First-principles data

formula, symmetry, theory, volume-normalised absorption cross-section of a small spherical particle in water over 400–700 nm [μm²/μm³], volume-normalised absorption cross-section of a small spherical particle in water over 700–1350 nm [μm²/μm³]
tetragonal CaCu9Cd2, P4/mbm, DFT (r2SCAN), 22, 2.1
Ta6Mo5Si, Immm, DFT (r2SCAN), 9.8, 3.5
hexagonal Ca3PtGa3Sn2, P-62m, DFT (r2SCAN), 17, 3.6
cubic La4NiIn12, Im-3m, DFT (r2SCAN), 17, 3.6
cubic HfPdZnAl, F-43m, DFT (r2SCAN), 17, 5.0
orthorhombic Ba3Ni3Ga8, Immm, DFT (r2SCAN), 18, 5.5
ScHf2Ag, Pmma, DFT (r2SCAN), 16, 5.7
tetragonal ScHfRh2, P4/mmm, DFT (r2SCAN), 19, 7.8
LaNiGe3, I4mm, DFT (r2SCAN), 12, 3.7
orthorhombic Ba2MgIr2Ga, Ibam, DFT (r2SCAN), 15, 5.3
1T-TiSeS, P3m1, r2SCAN+rVV10, 16, 3.1